With r²SCAN+rVV10, we obtain for Cu2SnS3 (010) on AlP (110) an ideal work of separation of 1.92 J m⁻², a d_min (film–substrate) of 2.25 Å and an interface dipole (ID) of 0.33 eV.
Calculations on PtMg2Sc (Cmcm) with r²SCAN yield a CIELAB lightness of 80, a CIELAB a* of 0.00, a CIE b* of 6 and a colour coordinate C* (CIELAB) of 6.
Calculations on Ag3VTe4 (Pmn21) with r²SCAN+rVV10 yield a Te 5p orbital occupancy per atom of 4.6 and an occupied Te 5p band center relative to the valence band maximum of -2.81 eV.
With r²SCAN, we obtain for Ga2RuCo (P4/mmm) an average volume per atom of 12.7 A^3/atom.
With r²SCAN, we obtain for NaTl (P63/mmc) a ⟨q_Bader⟩(Na) of 0.77 e and a ⟨q_Bader⟩(Tl) of -0.77 e.
With PBEsol, we obtain for Al2SrGe2O8 (P-3) a calculated electronic band gap of 3.79 eV.
Calculations on yttrium nickelate (YNiO3) (R-3c) with r²SCAN yield a magnetic ordering (Curie) temperature of 457 K, a mean-field transition temperature TMF of 729 K, a paramagnetic Curie–Weiss temperature of 729 K and a bandwidth of spin-wave excitations of 951 meV.
Calculations on In4AuPd (P4/mmm) with r²SCAN yield a reflectivity at 450 nm of 76 %, a reflectivity at 550 nm of 61 %, a reflectivity at 633 nm of 59 % and a reflectivity at 650 nm of 60 %.